Computed values

Br4I2Rb2Te (I4/m, no. 87); PET-MAD-S 1.6 (machine-learned potential); polycrystalline shear modulus in the Voigt-Reuss-Hill approximation: 5.11 GPa; Hill-averaged Young's modulus: 13.32 GPa; elastic stiffness c11: 19.12 GPa; elastic stiffness c12: 5.26 GPa; elastic stiffness c13: 8.39 GPa; elastic stiffness c33: 20.10 GPa
Hf3InN4Zr2 (Cm, no. 8); PET-MAD-S 1.6 (machine-learned potential); polycrystalline shear modulus in the Voigt-Reuss-Hill approximation: 83.47 GPa; Hill-averaged Young's modulus: 215.5 GPa; maximum phonon frequency at Γ (simulation cell): 755.9 cm^-1; mixing energy relative to InHf5N4 and InZr5N4 in the C2/m structure: -8.115 meV atom⁻¹; ν (Hill average): 0.291; longitudinal wave velocity of the polycrystalline aggregate: 5.282 km s⁻¹